First-principles data

1. Ta4Ge (C2): r2SCAN cell volume per atom 17.5 A^3/atom
2. Ni2Zn3 (R-3m): r2SCAN elastic constant C11 276 GPa, elastic constant C12 109 GPa, elastic constant C13 86.1 GPa, elastic constant C33 243 GPa, elastic constant C44 54.7 GPa, elastic constant C14 -50.0 GPa
3. VMn3Ga2C2 (P3m1): r2SCAN magnetization M 0.00 μ_B/atom
4. Ba5Bi2AsO (Cmc2_1): r2SCAN+rVV10 unscreened plasma frequency 1.79 eV, Fermi-surface rms average of v_F 4.49 ×10⁵ m/s, λ × ρ_0 73.7 ×10⁻¹⁶ Ω m², min. plasma freq. 0.19 eV, largest principal value of ω_p 3.06 eV, resistivity scaling figure of merit ρλ for the best axis 25.7 ×10⁻¹⁶ Ω m²